DFT results

K3Tl3CdF8 (R-3m) / r2SCAN / Cd 4d orbital occupancy per atom: 10 / occupied Cd 4d band center relative to the valence band maximum: -5.68 eV / F 2p orbital occupancy per atom: 5.7 / occupied F 2p band center relative to the valence band maximum: -2.13 eV
glassy (ZnO)₀.₆₆₇(SiO₂)₀.₂₉₂(In₂O₃)₀.₀₄₂ / r²SCAN+rVV10 (remark: a learned potential made the glass) / density: 4.582 g/cm^3 / Young's modulus: 81.436 GPa / mean coordination of the cations: 4.259 / average bond length d_avg: 1.910 angstrom / ΔE_f: -2.075 eV atom⁻¹